[DFT-r2SCAN] Y2HfZrAs4 (P2/m): mean interband ε″ (800–2500 nm) = 7.7